Calculated properties

Task: estimate the HSE06 result for ZrAuZn2 (Fm-3m, no. 225).
Answer: cell volume 266.4 Å³, number of atoms in the cell 16 and volume per atom 16.65 Å³

Task: estimate the r2SCAN result for La3RhC4 (C2/m, no. 12).
Answer: cell volume 285.6 Å³ and number of formula units Z 2